We ran HSEsol on LuBi3O6 (R3) and found that its unit cell volume (hexagonal axes, Z = 3) is 456.9 Å³ and its volume per atom is 15.23 Å³.
When Ca2CuMnO5 (Pmmm) is calculated with r2SCAN+U, the unit cell volume (9 atoms) is 102.6 Å³ and the volume per atom is 11.40 Å³.
We ran PET-OMAD-S (machine-learned potential) on Ga4BAs5 (No. 160) and found that its cell volume V (hexagonal axes) is 624.4 Å³, its number of formula units Z is 3 and its volume per atom is 20.81 Å³.
When CdTl3Na3Cl8 (No. 166) is calculated with r2SCAN+rVV10, the conventional cell volume (hexagonal axes, Z = 3) is 1239 Å³ and the volume per atom is 27.53 Å³.
When Y6InBiO2 (Fm-3m) is calculated with HSE12, the unit cell volume is 869.2 Å³ and the number of atoms in the cell is 40.
When Ca2LaBiO6 (R-3) is calculated with hybrid DFT (HSE06), the unit-cell volume (hexagonal axes, 30 atoms) is 458.3 Å³.
We ran DFT (PBEsol) on NiMo2Ti (No. 166) and found that its unit cell volume (hexagonal axes) is 173.4 Å³ and its number of atoms in the cell is 12.
We ran MACE-MPA-0+D3(BJ) (machine-learned potential) on RbBS3 (No. 14) and found that its cell volume (20 atoms) is 453.9 Å³.
When Al5GaZn4S12 (No. 1) is calculated with hybrid DFT (HSE06), the unit-cell volume is 480.9 Å³ and the number of formula units Z is 1.
When HfCoSiH (P4/nmm) is calculated with DFT (r2SCAN), the unit cell volume is 89.04 Å³ and the number of formula units Z is 2.
We ran DFT (PBEsol) on niobium diarsenide (NbAs2) (No. 205) and found that its cell volume (Z = 4) is 249.1 Å³.
We ran DFT (r2SCAN) on Ni3CoGdB (No. 65) and found that its unit cell volume (Z = 4) is 294.2 Å³.